Calculated properties

r²SCAN run on indium gallium arsenide (InGa2As3) [Cm, no. 8], Sn_Ga defect (site 1 of 2), under +0.8% of biaxial strain in the (10-10) plane ({211} on the underlying cubic axes), 12.5% Sn finished: calculated gap between filled and empty levels = 0.000 eV